Simulation summary

Within r²SCAN+U, CoFeF6 (space group No. 2) is found to have a shear modulus G of 36 GPa and a Young's modulus E of 80 GPa.
Ag2GaAlTe4 (space group No. 121) was studied in r²SCAN, where its shear modulus G equals 17 GPa and its Young's modulus E equals 45 GPa.
Sr3RhSn3 (space group No. 12) was studied in r²SCAN, where its shear modulus G equals 22 GPa and its Young's modulus E equals 57 GPa.
Within r²SCAN, SrYAgS3 (space group No. 12) is found to have a shear modulus G of 31.4 GPa, a Young's modulus E of 80.9 GPa, a Poisson's ratio of 0.29, a density of 4.52 g/cm³, a modulus of hydrostatic compression of 63.6 GPa and a universal elastic anisotropy index of 0.13.